crystal; space group; system; functional; remark; result
monoclinic CsKNpS3; C2/c; -; r2SCAN+rVV10; -; electron effective mass 9.40 m_0
Mg4Pt2InAl; P-6m2; -; r²SCAN; -; "single-crystal elastic constant C11 174 GPa; single-crystal elastic constant C12 95.5 GPa; single-crystal elastic constant C13 47.3 GPa; single-crystal elastic constant C33 135 GPa; single-crystal elastic constant C44 42.5 GPa"
monoclinic SrLa5Se6; C2/m; -; r2SCAN+rVV10; -; "single-crystal elastic constant C11 117 GPa; single-crystal elastic constant C12 37.8 GPa; single-crystal elastic constant C13 56.6 GPa; single-crystal elastic constant C22 118 GPa; single-crystal elastic constant C23 57.4 GPa; single-crystal elastic constant C33 97.5 GPa"
rhombohedral NbS2 (niobium disulphide); R-3m; -; r2SCAN+rVV10; -; "ε″ (interband, 3 eV) 2.6; ε″ (interband, 5 eV) 11"
monoclinic Lu(SeO3)F; P2_1/m; hafnium dopant on a lutetium site; r2SCAN with HSE06 band edges; -; "donor level (+/0) above Ev 3.62 eV; donor level (+/0) below Ec 1.79 eV; acceptor level (0/−) above Ev 3.74 eV; acceptor level (0/−) below Ec 1.67 eV"
tetragonal Ta2WSi4As2; I4/mmm; without spin polarization; r2SCAN+rVV10; -; "calculated density 10.11 g/cm3; crystal binding energy relative to isolated atoms 5.94 eV atom⁻¹; N(EF) 0.307 per eV per atom"
tetragonal La2MnNi9; P4/mmm; -; r²SCAN; -; density of states at the Fermi level 0.62 per eV per atom
monoclinic ordered Mg0.5Zn0.5Se; Cm; fluorine dopant on a selenium site, on the 2a site, fractional coordinates 0.68, 0, 0.55; HSE06; -; "transition level (+/−) above Ev 2.48 eV; transition level (+/−) below Ec 0.51 eV"
tetragonal YAg5Cl8; I-4; -; r²SCAN; -; "me* in the ab plane 0.35 m_0; c-axis electron effective mass 0.34 m_0"
TiSi2(111) (Fddd)/Ti6O(0001) stack; -; -; r2SCAN+rVV10; -; "work of separation W_sep 4.04 J m⁻²; shortest nearest-neighbor distance across the interface 2.46 Å; work function of TiSi2 minus that of Ti6O -0.0621 eV"
TaNbAuC; R3m; -; r²SCAN; -; ρλ along the worst axis 12.4 ×10⁻¹⁶ Ω m²
orthorhombic La3Pt4Al4; Immm; -; r²SCAN; -; formation energy -1.19 eV atom⁻¹
monoclinic Sr2Mn3(HPO4)2(PO4)2 (1 0 -1) surface; P2_1/c; outermost layer O, subsurface O and Sr; r2SCAN+U; -; out-of-plane displacement of outer oxygen atoms (positive away from the slab centre) -0.70 Å
orthorhombic Sr6PdAu2; Pnnm; -; r²SCAN; -; "NN Sr–Pd separation 3.03 Å; NN Sr–Au separation 3.12 Å"
monoclinic FePdSb4; P2_1/c; double counting: fixed, kelvin: 600; PBEsol+DMFT at 600 K with a fixed double counting; -; DMFT magnetic-ion character of the band-edge states (lesser of the two edge values, 0 if there is no gap or a broad band defines it) 0.00 %
MnPt(110)/CdZnTe2(100) [zincblende (110)] stack; -; -; r2SCAN+rVV10; this method failed a lab check: work of separation; work of separation W_sep 1.59 J m⁻²
monoclinic Rb2CdPuS4; P2/m; -; r2SCAN+rVV10 shifted to the HSE06 gap; -; "refractive index extrapolated to infinite wavelength 2.37; optical permittivity ε_opt 5.64; n(589 nm) 2.27; long-wavelength birefringence 0.265; birefringence at a wavelength of 589 nm 0.123; lowest photon energy with direct absorption coefficient α_dir ≥ 1 μm⁻¹ 1.57 eV"
SnPt2S4Se2; P3m1; -; MS-PBEl; -; "optical absorption threshold at 10 per micron 1.563 eV; optical reflectivity at a wavelength of 589 nm 44.60 %; n(589 nm) 4.073; extinction coefficient κ (λ = 589 nm) 1.916; n(193 nm) 2.527; extinction coefficient κ (λ = 193 nm) 1.945"
crystalline NiW on amorphous HfSiO4 with 4.5 O/nm² between them; -; -; r2SCAN with HSE06 band edges; "a learned potential made the glass; doubtful"; p-type SBH 3.715 eV
tetragonal Tl5In2GaSe8; P-42m; -; r2SCAN+rVV10; -; "E_hull 7 meV atom⁻¹; crystal binding energy relative to isolated atoms 3.19 eV atom⁻¹; calculated density 7.37 g/cm3; formation enthalpy with spin-orbit coupling -0.549 eV atom⁻¹"
tetragonal BaSr2SnC; P4/mmm; -; PBEsol; -; mean atomic volume 30.5 Å3/atom
tetragonal FeCo3Al4; P4/mmm; -; r²SCAN; -; "log-log slope of magnetic moment versus volume 2.91; K 161 GPa"
monoclinic RbK2InCl4; P2/m; +1.5% (001) biaxial strain, out-of-plane dimension fixed; r²SCAN; -; "energy difference ΔE with respect to the unstrained lattice 1.835 meV atom⁻¹; mean in-plane normal stress in the tension-positive convention 0.574 GPa"
tetragonal Ga2CS; I-42d; -; SevenNet-l3i5 (machine-learned potential); -; "modulus of rigidity (Hill average) 43.84 GPa; Hill-averaged Young's modulus 113.3 GPa; elastic stiffness c11 131.7 GPa; elastic stiffness c12 76.72 GPa; elastic stiffness c13 72.98 GPa; elastic stiffness c33 114.5 GPa"
wurtzite BeO; P63mc; F on O's site next to F on O's site; r²SCAN; -; "transition level (2+/0) above Ev 5.99 eV; transition level (0/2−) above Ev 7.47 eV"
ZnPuO4; Pnc2; -; r²SCAN; -; saturation magnetization 0.30 T
hexagonal KScO2; P6_3/mmc; -; AK13; -; "mean electronic dielectric constant ε∞ 3.506; n∞ (orientational average) 1.873; birefringence (ne − no) -0.191"
monoclinic BaSe2O5 (barium pyroselenite); P2_1/c; neutral selenium-site vacancy, 4e site (0.19, 0.61, 0.74), under Se-rich conditions; r²SCAN; -; "formation energy before relaxation 8.16 eV; change in net magnetisation 2 μB"
orthorhombic YSI; Pmmn; two-dimensional structure, 1 layer thick; LDA; -; direction-averaged hole mass mh (harmonic mean) 0.428 m_0
tetragonal Li2AgSiO4; P4_2/m; -; r²SCAN; -; bulk modulus B 91 GPa
orthorhombic EuPdHg2 (0 1 0) surface; Cmcm; -; r2SCAN+rVV10; -; surface energy per unit area 0.95 J m⁻²
monoclinic Hf4IrPd3; Pm; -; r²SCAN; -; formation energy -0.79 eV atom⁻¹